1. HfMnSi [Pnma], (001) surface, ending in Hf over Si: r²SCAN isotropic part of the surface stress tensor (positive for tension) 1.0 N/m
2. calcium tungsten oxide (CaWO$_4$) [P2/c], (0 1 0) slab, terminated by 2 O, with Ca beneath: r²SCAN isotropic part of the surface stress tensor (positive for tension) 0.3 N/m